Q: What does HSE06 give for Cd2Zn2OTe3 [#5]?
A: The mean distance from the O site to its 4 nearest neighbours is 2.133 Å.